With r2SCAN, we obtain for NaAg3SnSe4 in P-43m a crystal density of 4.801 g cm⁻³, a ⟨dNN⟩ of 2.669 Å, a lattice parameter a of 6.465 Å and a mean bond length between the Sn site and its 4 nearest neighbours of 2.560 Å. Calculations on Ca2CuSi in Fm-3m with PET-OMAD-S (machine-learned potential) yield an enthalpy of formation of -0.2 eV per atom. Calculations on MgNiSiO4 in Pnma with r2SCAN+U yield a root mean square displacement (RMSD) of Si along the crystallographic a axis at 298 K of 0.062 Å, an rms displacement u_rms of Si along [010] at T = 298 K of 0.061 Å, an rms displacement of Si along c at 298 K of 0.052 Å, a root mean square displacement (RMSD) of O along the crystallographic a axis at 298 K of 0.073 Å, an rms displacement u_rms of O along [010] at T = 298 K of 0.071 Å and an rms displacement of O along c at 298 K of 0.066 Å. Calculations on FeTaO4 in Pbcn with r2SCAN+U yield a magnetic moment per atom of 0.0 μ_B/atom. Calculations on TaRhRu2 in I-4m2 with HSE06 yield a computed band gap of 0.0 eV. With r2SCAN, we obtain for Y5Au2Bi in I4/mcm a modulus of elasticity in shear of 25.6 GPa, a Young's modulus of 68.0 GPa, a Poisson ratio of 0.33, a crystal density of 8.00 g cm⁻³, a bulk modulus B of 65.1 GPa and a universal anisotropy of 0.77. Calculations on GdAgZnP2 in P3m1 with r2SCAN yield a closest Ag–P contact distance of 2.52 Å, a closest Zn–P contact distance of 2.52 Å and a closest Gd–P contact distance of 2.82 Å. With r2SCAN, we obtain for Tm3Cu4Ge4 in Immm (remark: 4f moments left out) a magnetic moment per atom of 0.0 μ_B/atom. Calculations on ZrTi2Al2 in P4/mbm with r2SCAN yield a largest sphere-integrated spin magnetic moment of 0.87 μB. With r2SCAN, we obtain for SrPd(SeO3)2 in C2/c (at 300 K) a median heat-carrier MFP of 14 nm, a median heat-carrier speed of 2.0 km/s and a median lifetime of heat-carrying phonons of 6.8 ps. With r2SCAN+rVV10, we obtain for YAuTe2 in R3m a closest Au–Te contact distance of 2.76 Å and a closest Y–Au contact distance of 3.00 Å. With HSE06+SOC, we obtain for hole transport in Ag3In(AsO4)2 in C2/m a maximum power factor per unit relaxation time (PF/τ) at 300 K of 11 ×10¹⁰ W/(m K² s), a maximum power factor per unit relaxation time (PF/τ) at 600 K of 13 ×10¹⁰ W/(m K² s) and a maximum power factor per unit relaxation time (PF/τ) at 900 K of 12 ×10¹⁰ W/(m K² s). With r2SCAN, we obtain for CaRuO3 in P6322 a ⟨μ_spin(Ru)⟩ including induced moments of 1.29 μB. With r2SCAN, we obtain for LaNiSi2 in Cmcm a cell volume per atom of 18 Å³ per atom. With r2SCAN, we obtain for MgCr3(SO4)6(01-12) in R3 (terminated by 2 O (out of 3 O) over O) a vacuum work function of 8.0 eV. Calculations on Hg2Zn3Se2Te3 in R3m with PET-MAD-S 1.6 (machine-learned potential) yield a G_Hill of 19.92 GPa, a Hill-averaged Young's modulus of 52.30 GPa, an elastic stiffness coefficient c11 of 74.50 GPa, an elastic stiffness coefficient c12 of 31.62 GPa, an elastic stiffness coefficient c13 of 28.95 GPa and an elastic stiffness coefficient c33 of 92.53 GPa. With r2SCAN+SOC, we obtain for a neutral Zr vacancy (site 3 of 3) in Zr5C3Sn2 in P-1 (30-atom cell, from the pure elements) (remark: doubtful: it includes the strain energy of another functional's geometry) a defect formation enthalpy ΔHf of 5.0 eV. With optB86b-vdW, we obtain for Sr2HfNbSe6 in P4/mmm a reflectivity R(λ = 589 nm) of 36.35 %, an index of refraction n for 589 nm light of 2.240, a 589 nm extinction coefficient of 1.892, an index of refraction n for 193 nm light of 1.781 and a 193 nm extinction coefficient of 1.583. With r2SCAN, we obtain for the point defect Au_Co in Mn2Fe5Co in I4/mmm (1 in 4) a lattice parameter a of 5.733 Å, a cell parameter along the c axis of 5.889 Å, a mean dopant–neighbour distance over the 8 closest atoms of 2.642 Å and a volumetric strain based on volume per atom of -1.578 %. Calculations on Fr2KNbTe4 in I-42m with r2SCAN+rVV10 (remark: elastically unstable) yield a C11 of 29.3 GPa, a C12 of 5.4 GPa, a C13 of 5.0 GPa, a C33 of 28.7 GPa, a C44 of -1.2 GPa and a C66 of -0.9 GPa. With r2SCAN, we obtain for Ta2NbW5 in I4/mmm a real part of the dielectric constant at a wavelength of 633 nm of -5.2 and an imaginary part of the dielectric constant at a wavelength of 633 nm of 19. Calculations on SeO in Ama2 with r2SCAN+D4 yield a directional harmonic mean hole mass ⟨1/mh*⟩⁻¹ of 0.628 m_0. With r2SCAN, we obtain for hcp In an In 5s projected DOS at the Fermi level (states/eV per In atom) of 0.12 and an In 5p projected DOS at the Fermi level (states/eV per In atom) of 0.31. With HSE06, we obtain for the point defect Ag_i in chalcopyrite AgGaS2 a charge-state transition level (+1/0) referenced to the VBM of 2.25 eV and a charge-state transition level (+1/0) under the CBM of 0.03 eV. With r2SCAN+U, we obtain for Mn6OF11 in Cm a principal component of the electric field gradient at the oxygen site of 11.7 ×10²¹ V/m², an EFG asymmetry parameter η at the O site of 0.43, a magnitude of e²qQ/h at the O site of 7.27 MHz and a highest zero-field quadrupole resonance frequency of the O nuclei of 2.11 MHz. Calculations on the point defect W_Ti in ScTi2Al4 in I4/mmm (1 in 8) with r2SCAN yield an energy of substitution of 0.3 eV. Calculations on CoSnPb in P4/mbm (1 + 1 superlattice) with SevenNet-0 (machine-learned potential) yield a G_Hill of 17.83 GPa, a Hill-averaged Young's modulus of 48.74 GPa, a Poisson's ratio (Voigt–Reuss–Hill average) of 0.367, a polycrystalline longitudinal sound velocity of 2.865 km/s, a shear sound speed (polycrystalline) of 1.313 km/s and an elastic-constant Debye temperature TD of 160.7 K. With PBEsol, we obtain for Al3P2As in I-4m2 (remark: without LO-TO splitting) a highest Γ-point phonon frequency of 437 cm-1. With PBEsol, we obtain for the point defect Co_Cu in Ba2IrCuO6 in Fm-3m (1 in 4) (remark: doubtful) an energy of substitution of -1.1 eV. With r2SCAN with HSE06 band edges, we obtain for the point defect F_O in scheelite-type CaSeO4 a number of unpaired electrons (q = +1) of 0.00, a number of unpaired electrons (q = 0) of 1 and a number of unpaired electrons (q = -1) of 0.00. Calculations on hole transport in C4H6O6Zn in P21/c with r2SCAN+SOC yield a thermoelectric power at 300 K and a carrier density of 1e+18 cm⁻³ of 814 μV/K, a thermoelectric power at 300 K and a carrier density of 1e+19 cm⁻³ of 615 μV/K, a thermoelectric power at 300 K and a carrier density of 1e+20 cm⁻³ of 417 μV/K and a thermoelectric power at 300 K and a carrier density of 1e+21 cm⁻³ of 217 μV/K. Calculations on orthorhombic YFeO3 in Pnma with PBE+D3 yield an enthalpy of formation of -2.5 eV per atom.